Calculated properties

β-CaB$_4$O$_7$; DFT-r2SCAN; mean atoms-in-molecules (AIM) basin volume for Ca: 12.1 Å³; mean atoms-in-molecules (AIM) basin volume for B: 1.1 Å³; mean atoms-in-molecules (AIM) basin volume for O: 11.5 Å³
Na$_2$Sc$_2$HfSe$_6$ (space group C2/m, no. 12); r²SCAN+rVV10; mean atoms-in-molecules (AIM) basin volume for Na: 9.4 Å³; mean atoms-in-molecules (AIM) basin volume for Sc: 10.6 Å³; mean atoms-in-molecules (AIM) basin volume for Hf: 13.1 Å³; mean atoms-in-molecules (AIM) basin volume for Se: 35.5 Å³